Calculated properties

Within DFT-PBEsol, fluorite-type SnO2 is found to have a conventional cell volume (Z = 4) of 131.5 Å³. Within DFT-PBE, CaTiO3 (Imma) is found to have a unit cell volume of 229.8 Å³ and a number of atoms in the cell of 20. Within DFT-PBE, SnZrSr2O6 (P4/mmm, #123) is found to have a volume of the unit cell (10 atoms) of 144.1 Å³ and a volume per atom of 14.41 Å³. ordered Ga0.5Al0.5As0.5Sb0.5 (R3m, #160) was studied in DFT (LDA), where its conventional cell volume (hexagonal axes) equals 303.1 Å³ and its number of atoms in the cell equals 12. Within r2SCAN+rVV10, BiPbO2F (Pnma, #62) is found to have a unit-cell volume (Z = 4) of 345.6 Å³ and a volume per atom of 17.28 Å³. Within DFT-PBE, WTaCO (P3m1, #156) is found to have a conventional cell volume (Z = 1) of 51.52 Å³. Ti5C4N (R-3m, #166) was studied in DFT (r2SCAN), where its volume of the conventional unit cell (hexagonal axes, 30 atoms) equals 300.0 Å³. La2Pt4InSn3 (P-4m2) was studied in PET-MAD-S 1.6 (machine-learned potential), where its cell volume V (Z = 1) equals 226.9 Å³. Within PBE+D3, anti-NiAs-type CrH is found to have a cell volume of 26.08 Å³ and a number of atoms in the cell of 4. Within DFT (r2SCAN), Ga2In6Sr3BaGe15 (R3, #146) is found to have a volume of the unit cell (hexagonal axes, 162 atoms) of 4181 Å³. YTlGe2N4 (I-4, #82) was studied in MACE-MPA-0 (machine-learned potential), where its volume of the unit cell equals 234.9 Å³, its number of formula units Z equals 2 and its volume per atom equals 14.68 Å³. Within r2SCAN+rVV10, alpha-FeBiO3 is found to have a volume of the conventional unit cell (hexagonal axes) of 367.6 Å³ and a number of formula units Z of 6. Ti2MgO4 (Cmcm, #63) was studied in PET-OMAD-S (machine-learned potential), where its cell volume (28 atoms) equals 269.5 Å³. Within DFT (r2SCAN), Al2Ni2CoFe (P-3m1, #164) is found to have a unit cell volume (Z = 1) of 70.02 Å³ and a volume per atom of 11.67 Å³. AlB2-type ZrB2 was studied in DFT (r2SCAN), where its unit cell volume (Z = 1) equals 30.79 Å³. HfNb2TiSi8 (Cm) was studied in DFT-PBEsol, where its cell volume (24 atoms) equals 354.9 Å³. Within DFT (r2SCAN), YFeCuGe2 (I-4m2) is found to have a unit cell volume (Z = 2) of 167.9 Å³ and a volume per atom of 16.79 Å³. AlIn4BN6 (P3m1, #156) was studied in DFT-PBEsol, where its volume of the unit cell (12 atoms) equals 157.4 Å³. CrMoN2 (P63/mmc) was studied in PET-OMat-S (machine-learned potential), where its cell volume equals 72.51 Å³ and its number of formula units Z equals 2. PbHgCuLiTe4 (I-4, #82) was studied in PET-MAD-S 1.6 (machine-learned potential), where its volume of the unit cell equals 520.7 Å³ and its number of formula units Z equals 2. ZrP2O6H2 (P-3m1) was studied in r2SCAN+D3(BJ), where its cell volume V (11 atoms) equals 135.4 Å³. WSeTe (P-6m2, #187) was studied in DFT (LDA), where its conventional cell volume equals 130.7 Å³ and its number of atoms in the cell equals 6. Within DFT (r2SCAN), BiRbK2Br6 (Fm-3m, #225) is found to have a cell volume (Z = 4) of 1763 Å³ and a volume per atom of 44.07 Å³. Within DFT (r2SCAN), Al2O3 (P4/m, #83) is found to have a cell volume V (Z = 3) of 166.2 Å³ and a volume per atom of 11.08 Å³. Sr2BiTaO6 (Pmm2) was studied in DFT-PBE, where its cell volume equals 174.6 Å³ and its number of atoms in the cell equals 10. Within PBE+D3(BJ), VW2MoS8 (Pmm2, #25) is found to have a cell volume V of 204.9 Å³ and a number of formula units Z of 1. Within DFT (r2SCAN), TiMoWSi3 (Amm2, #38) is found to have a volume of the conventional unit cell (12 atoms) of 171.1 Å³. Within PET-OMat-S (machine-learned potential), Al5InN6 (C2/m, #12) is found to have a unit cell volume (24 atoms) of 221.9 Å³. Sn2Sm2O7 (Fd-3m, #227) was studied in DFT (r2SCAN), where its unit cell volume equals 1169 Å³ and its number of formula units Z equals 8. Within PET-OMat-S (machine-learned potential), ordered PbS0.25Se0.5Te0.25 (Pm, #6) (remark: doubtful: it relaxed to a cell whose proportions differ from the given one's by over 8%) is found to have a conventional cell volume of 299.4 Å³ and a number of atoms in the cell of 8. Fe2PBr (P3m1, #156) was studied in rev-vdW-DF2 (remark: not the ground state), where its volume of the unit cell equals 75.10 Å³ and its number of formula units Z equals 1. InCsTe2 (C2/c, #15) was studied in RPBE, where its conventional cell volume (Z = 16) equals 3167 Å³.